Calculated properties

r²SCAN+rVV10 run on frolovite (B2CaH8O8) finished: shear modulus of elasticity = 29.0 GPa, modulus of elasticity = 73.0 GPa, Poisson coefficient = 0.26, density = 2.31 g cm⁻³, K = 49.0 GPa, universal anisotropy index A^U = 0.78 [observed: density 2.14 g/cm³ (frolovite, measured specific gravity)]
r²SCAN+rVV10 run on Ba2P4SrZn2 [C2/m] finished: shear modulus of elasticity = 34.1 GPa, modulus of elasticity = 85.1 GPa, Poisson coefficient = 0.25, density = 4.66 g cm⁻³, K = 55.5 GPa, universal anisotropy index A^U = 0.38
r2SCAN run on CCr2PZr [Cmcm] finished: shear modulus of elasticity = 101 GPa, modulus of elasticity = 258 GPa, Poisson coefficient = 0.27, density = 6.25 g cm⁻³, K = 189 GPa, universal anisotropy index A^U = 0.21
r2SCAN run on Ba4Ir3O10 [P21/c] finished: shear modulus of elasticity = 42.2 GPa, modulus of elasticity = 112 GPa, Poisson coefficient = 0.33, density = 8.38 g cm⁻³, K = 110 GPa, universal anisotropy index A^U = 0.08
r2SCAN run on Ca2O6SrTe [P21/c] finished: shear modulus of elasticity = 60.4 GPa, modulus of elasticity = 153 GPa, Poisson coefficient = 0.26, density = 4.69 g cm⁻³, K = 107 GPa, universal anisotropy index A^U = 0.21
r2SCAN run on SrZnIn3 [I4mm] finished: shear modulus of elasticity = 28.5 GPa, modulus of elasticity = 71.2 GPa, Poisson coefficient = 0.25, density = 6.38 g cm⁻³, K = 46.6 GPa, universal anisotropy index A^U = 0.07
r2SCAN run on In2OSr6 [Fm-3m] finished: shear modulus of elasticity = 10.0 GPa, modulus of elasticity = 26.9 GPa, Poisson coefficient = 0.34, density = 4.24 g cm⁻³, K = 28.0 GPa, universal anisotropy index A^U = 14
r2SCAN run on CoCrFeSi [F-43m] finished: shear modulus of elasticity = 95.9 GPa, modulus of elasticity = 255 GPa, Poisson coefficient = 0.33, density = 7.50 g cm⁻³, K = 249 GPa, universal anisotropy index A^U = 3.0
r2SCAN run on O12Sc2Si3Sr3 [Ia-3d] finished: shear modulus of elasticity = 79 GPa, modulus of elasticity = 200 GPa
r2SCAN run on Ca2HfS4 [Pbam] finished: shear modulus of elasticity = 33.6 GPa, modulus of elasticity = 85.7 GPa, Poisson coefficient = 0.28, density = 4.05 g cm⁻³, K = 63.1 GPa, universal anisotropy index A^U = 0.46
r2SCAN run on Sc3MgN [Pm-3m] finished: shear modulus of elasticity = 63.2 GPa, modulus of elasticity = 155 GPa, Poisson coefficient = 0.23, density = 3.13 g cm⁻³, K = 96.4 GPa, universal anisotropy index A^U = 0.68
r2SCAN run on BrDyO [P4/nmm] finished: shear modulus of elasticity = 24 GPa, modulus of elasticity = 57 GPa
r2SCAN run on GaNi4Si3Y2 [P-4m2] finished: shear modulus of elasticity = 68.5 GPa, modulus of elasticity = 177 GPa, Poisson coefficient = 0.30, density = 6.29 g cm⁻³, K = 144 GPa, universal anisotropy index A^U = 0.36
r2SCAN run on CaAg7Cd4Ge4S16 [P1] finished: shear modulus of elasticity = 11 GPa, modulus of elasticity = 32 GPa
r2SCAN run on CaCu2F9 [P321] finished: shear modulus of elasticity = 22.2 GPa, modulus of elasticity = 53.8 GPa, Poisson coefficient = 0.21, density = 3.74 g cm⁻³, K = 28.0 GPa, universal anisotropy index A^U = 2.5
r²SCAN+U run on NaNi2O6Sr2 [C2/c] finished: shear modulus of elasticity = 60 GPa, modulus of elasticity = 152 GPa
r²SCAN+U+rVV10 run on CaO5V2 [Pmmn] finished: shear modulus of elasticity = 50 GPa, modulus of elasticity = 125 GPa
r2SCAN run on InRu3V2 [P4/mmm] finished: shear modulus of elasticity = 91.3 GPa, modulus of elasticity = 239 GPa, Poisson coefficient = 0.31, density = 9.95 g cm⁻³, K = 207 GPa, universal anisotropy index A^U = 0.33
r²SCAN+rVV10 run on AcBrCl2 [Pm] finished: shear modulus of elasticity = 16.6 GPa, modulus of elasticity = 42.4 GPa, Poisson coefficient = 0.28, density = 5.23 g cm⁻³, K = 30.7 GPa, universal anisotropy index A^U = 0.71
r2SCAN run on CaPd4Sn2Y [P-6m2] finished: shear modulus of elasticity = 39.3 GPa, modulus of elasticity = 103 GPa, Poisson coefficient = 0.31, density = 8.05 g cm⁻³, K = 86.9 GPa, universal anisotropy index A^U = 0.25
r2SCAN run on C2NiSm [Amm2] finished: shear modulus of elasticity = 99.1 GPa, modulus of elasticity = 247 GPa, Poisson coefficient = 0.24, density = 7.59 g cm⁻³, K = 154 GPa, universal anisotropy index A^U = 0.32
r²SCAN+U+rVV10 run on O7V3 [Pmmn] finished: shear modulus of elasticity = 45.2 GPa, modulus of elasticity = 113 GPa, Poisson coefficient = 0.25, density = 3.65 g cm⁻³, K = 48.9 GPa, universal anisotropy index A^U = 3.8 [observed: O7V3 (C2/c): density 3.58 g/cm³]
r2SCAN run on Al2CoNi [Fm-3m] finished: shear modulus of elasticity = 114 GPa, modulus of elasticity = 280 GPa
r2SCAN run on In2Rh2Zr [P-3m1] finished: shear modulus of elasticity = 46.2 GPa, modulus of elasticity = 125 GPa, Poisson coefficient = 0.35, density = 8.98 g cm⁻³, K = 137 GPa, universal anisotropy index A^U = 0.09